Calculated properties

Al₂O₅Ti [P1̄, #2] | r2SCAN, harmonic | vibrational entropy at 298 K by r2SCAN 97.6 J/(mol K) | highest phonon at Γ without the LO shift by r2SCAN 827 cm⁻¹ | most imaginary phonon (negative, or 0 if there is none) by r2SCAN 0 cm⁻¹ | lowest optical phonon at Γ (negative if imaginary) by r2SCAN 195 cm⁻¹ | mean phonon frequency by r2SCAN 462 cm⁻¹ | zero-point energy by r2SCAN 86.0 meV per atom; vs lab value: Al2O5Ti (Cmcm): standard entropy = 109.62 J/(mol K) (298 K)
CoNi [Pmma, #51], under 10 GPa | PBEsol+DMFT | electronic heat capacity coefficient γ 41.24 mJ/(mol K²)
Ni₂Pd₂Zn₃(001) surface [R3̄m, #166], 12.0 Å thick film | PBEsol+DMFT | electronic heat capacity coefficient γ 12.397 mJ/(mol K²)
O₄ScV [P2/c, #13] | DFT-r2SCAN | vibrational entropy (50 K) 3.6 J/(mol K) | vibrational entropy (100 K) 19.2 J/(mol K) | vibrational entropy (200 K) 60.6 J/(mol K) | vibrational entropy (298 K) 99.6 J/(mol K) | vibrational entropy (600 K) 186.6 J/(mol K) | vibrational entropy (1000 K) 258.6 J/(mol K)